r2SCAN+rVV10 predicts that Na2SiO2(OH)2·5H2O (space group P2_1, No. 4) has an elastic constant (C44) of 18.7 GPa, an elastic constant (C55) of 15.0 GPa, an elastic constant (C66) of 17.1 GPa, an elastic constant (C15) of -3.4 GPa, an elastic constant (C25) of 1.0 GPa and an elastic constant (C35) of -0.6 GPa.

r2SCAN meta-GGA predicts that NiCoP (space group F-43m, No. 216) has an elastic constant (C11) of 333 GPa, an elastic constant (C12) of 134 GPa and an elastic constant (C44) of 101 GPa.

r2SCAN meta-GGA predicts that Cu4YSi3 (space group P4/mmm, No. 123) has an elastic constant (C11) of 225 GPa, an elastic constant (C12) of 58.7 GPa, an elastic constant (C13) of 88.3 GPa, an elastic constant (C33) of 220 GPa, an elastic constant (C44) of 66.5 GPa and an elastic constant (C66) of 49.4 GPa.

r2SCAN+rVV10 gives CuBaSbSe3 (space group P2_1/m, No. 11) an elastic constant (C46) of -0.5 GPa.

r2SCAN meta-GGA gives ZnTi4Zr (space group P4/mmm, No. 123) an elastic constant (C11) of 184 GPa, an elastic constant (C12) of 48.0 GPa, an elastic constant (C13) of 99.1 GPa, an elastic constant (C33) of 133 GPa, an elastic constant (C44) of 70.3 GPa and an elastic constant (C66) of 21.5 GPa.

r2SCAN+U gives CoBaP2O7 (space group P-1, No. 2) an elastic constant (C24) of 2.8 GPa, an elastic constant (C25) of 10.5 GPa, an elastic constant (C26) of -1.0 GPa, an elastic constant (C34) of -0.6 GPa, an elastic constant (C35) of -7.9 GPa and an elastic constant (C36) of 6.0 GPa.

r2SCAN meta-GGA gives CrB-type manganese monoboride an elastic constant (C44) of 216 GPa, an elastic constant (C55) of 236 GPa and an elastic constant (C66) of 191 GPa.

r2SCAN+rVV10 predicts that Y8SeS3 (space group R-3m, No. 166) has an elastic constant (C11) of 111 GPa, an elastic constant (C12) of 41.0 GPa, an elastic constant (C13) of 41.9 GPa, an elastic constant (C33) of 104 GPa, an elastic constant (C44) of 21.5 GPa and an elastic constant (C14) of 5.4 GPa.